First-principles data

Crystal  Symmetry  Method  Result  measured
FeLa2Pt3Si4  P-4m2  r2SCAN  Néel transition temperature 217 K; mean-field estimate of the ordering temperature 372 K; magnon band width 81 meV  -
CsOsF8  P4/nmm  r2SCAN  Néel transition temperature 1.9 K; mean-field estimate of the ordering temperature 6.8 K; paramagnetic Curie–Weiss temperature -6.3 K; magnon band width 3.7 meV; maximum spin-wave velocity 2.6 km/s; lowest spin-wave speed c_min 0.41 km/s  -
BaCs3F9Mn2  P-3m1  r2SCAN+U  Néel transition temperature 12 K; mean-field estimate of the ordering temperature 32 K; paramagnetic Curie–Weiss temperature -32 K; magnon band width 3.3 meV; maximum spin-wave velocity 1.3 km/s  -
Al2HfV  P4/mmm  r2SCAN  Néel transition temperature 627 K; mean-field estimate of the ordering temperature 744 K; magnon band width 354 meV; maximum spin-wave velocity 130 km/s  -
AgNb2O6  P2_1/c  r2SCAN  Néel transition temperature 79 K; mean-field estimate of the ordering temperature 126 K; paramagnetic Curie–Weiss temperature -108 K; magnon band width 86 meV; maximum spin-wave velocity 54 km/s; lowest spin-wave speed c_min 28 km/s  -
AuFe2Hf3  P4/mmm  r2SCAN  Néel transition temperature 564 K; mean-field estimate of the ordering temperature 726 K; paramagnetic Curie–Weiss temperature 617 K  -
AcMgO6Os  P312  r2SCAN  Néel transition temperature 51 K; mean-field estimate of the ordering temperature 81 K; paramagnetic Curie–Weiss temperature 67 K; magnon band width 61 meV; maximum spin-wave velocity 5.5 km/s; lowest spin-wave speed c_min 2.9 km/s  -
K2FeCl5·H2O  Pnma  r2SCAN+U  Néel transition temperature 16 K; mean-field estimate of the ordering temperature 25 K; paramagnetic Curie–Weiss temperature -38 K; magnon band width 3.3 meV; maximum spin-wave velocity 2.3 km/s; lowest spin-wave speed c_min 0.69 km/s  Néel temperature = 14.1 K (single crystal, deuterated (D2O in place of H2O))